Computed values

| formula | space group | case | theory | remark | surface formation energy [J/m2] |
|---|---|---|---|---|---|
| ScHf4N5 | R-3m | (10-110) surface, ending in ScHf4N5 over ScHf4N5 | r2SCAN meta-GGA | - | 1.6 |
| MgGa2GeO6 | C2/c, no. 15 | (110) slab, 12.9 Å slab | DFT-LDA | doubtful: it includes the strain energy of another functional's geometry | 1.2 |
| ordered Sn0.5Ge0.5O2 | Cmmm, no. 65 | (100) slab | r2SCAN meta-GGA | - | 1.4 |
| Ca-Tl compound Ca3Tl | Fm-3m, no. 225 | (111) slab, outermost layer a half-occupied layer of Ca, subsurface Ca and Tl | r2SCAN meta-GGA | - | 0.5 |